non-crystalline Nb28.57O71.43, Ag-for-Nb substitution (Ag(Nb)), mean over sites | hybrid DFT (HSE06) (remark: this method missed its lab check; a learned potential made the glass) | vertical level above valence band (charge -3 to -2) 0.69 eV | vertical level below conduction band (charge -3 to -2) 3.62 eV | vertical level above valence band (charge -3 to -4) 3.51 eV | vertical level below conduction band (charge -3 to -4) 0.81 eV | vertical level above valence band (charge -4 to -3) 1.04 eV | vertical level below conduction band (charge -4 to -3) 3.27 eV
TaVW6 (Cmmm) | DFT (r2SCAN) | elastic constant (C44) 150 GPa | elastic constant (C55) 114 GPa | elastic constant (C66) 117 GPa
Li4Ta3NbO12 (R3), W-for-Nb substitution (W(Nb)) | DD-RSH-CAM | transition level above valence band (+1/0) 4.54 eV | transition level below conduction band (+1/0) 1.80 eV | transition level above valence band (0/-1) 4.95 eV | transition level below conduction band (0/-1) 1.40 eV
YAlTiO5 (Pbam), conduction electrons | HSE06 + SOC | highest power factor over relaxation time (300 K) 5.0 ×10¹⁰ W/(m K² s) | highest power factor over relaxation time (600 K) 11 ×10¹⁰ W/(m K² s) | highest power factor over relaxation time (900 K) 14 ×10¹⁰ W/(m K² s)